{"formula": "Sr₂NiGe", "sg": "R3m", "xc": "r²SCAN+rVV10", "Sr 4d partial density of states at the Fermi level per eV per Sr atom": 0.55, "Ni 3d partial density of states at the Fermi level per eV per Ni atom": 0.80, "Ge 4s partial density of states at the Fermi level per eV per Ge atom": 0.026, "Ge 4p partial density of states at the Fermi level per eV per Ge atom": 0.92}